Computed values

In experiments on unstrained GeO2 (rutile, P42/mnm), the band gap is 4.68 eV.
Q: What does DD-RSH-CAM give for alpha-cristobalite GeO2 [P41212] (+2% uniaxial strain along [100], other dimensions held)?
A: The calculated smallest direct gap is 8.289 eV.

Q: What does GW (G0W0 from HSE06) give for AgBS2 [P21]?
A: The calculated smallest direct gap is 2.583 eV.

Task: estimate the MS1 result for CdI2-type hafnium disulphide.
Answer: calculated smallest direct gap 2.165 eV

Q: What does HSE06 hybrid DFT give for Pb5Se4Te [C2/m] (-0.75% uniaxial deformation along [001])?
A: The calculated smallest direct gap is 0.859 eV, the energy relative to the unstrained cell is 0.256 meV/atom and the uniaxial stress, positive in tension is -0.354 GPa.

Q: What does vdW-DF3-opt2 give for Zn2ZrF8(110) [C2/m] (11.2-Å-thick slab)?
A: The calculated smallest direct gap is 4.468 eV.

Task: estimate the rVV10 result for Mo2CrS2Se4 [P3m1] ((0001) biaxial strain, ε∥ = -3%, ε⊥ = 0) (remark: not the ground state; doubtful: the gap is so narrow that the bands may be crossed or inverted).
Answer: calculated smallest direct gap 0.017 eV

Q: What does HSE06 hybrid DFT give for RbAg2Cl3(010) [Immm] (8.2-Å-thick slab)?
A: The calculated smallest direct gap is 3.706 eV.

Q: What does HSE06 hybrid DFT give for Mg3ZnO4 [C2/m] (under 1.5 GPa pressure)?
A: The calculated smallest direct gap is 5.701 eV.